Calculated properties

Formula & Symmetry & System & Method & E − E(Imm2 ordering) [meV/atom] \\
\hline
Cd$_2$SnZn$_2$Te$_5$ & No. 1 & Cm order with 37% unlike pairs & PET-MAD-S 1.6 (machine-learned potential) & -13.74 \\